According to PBEsol, harmonic, ThIrSn in P-62m (element: Sn) has a single-axis r.m.s. vibration amplitude of tin at 298 K calculated with the PBEsol functional of 0.069 Å.